{"compound": "Hf4RhIn", "space_group": "P4/mmm", "method": "DFT-r2SCAN", "E_above_hull [meV/atom]": 0.0, "cohesive energy Ec [eV per atom]": 5.99, "electronic DOS g(EF) [per eV per atom]": 0.57, "bare Sommerfeld coefficient [mJ/(mol K²)]": 7.98, "mass per unit volume [g cm⁻³]": 12.65, "spin-orbit-corrected formation energy per atom [eV per atom]": -0.444}
{"compound": "YMgPt2Ga2", "space_group": "P-3m1", "method": "DFT-r2SCAN", "E_above_hull [meV/atom]": 10, "cohesive energy Ec [eV per atom]": 4.79, "electronic DOS g(EF) [per eV per atom]": 0.43, "bare Sommerfeld coefficient [mJ/(mol K²)]": 6.12, "mass per unit volume [g cm⁻³]": 9.79, "spin-orbit-corrected formation energy per atom [eV per atom]": -0.966}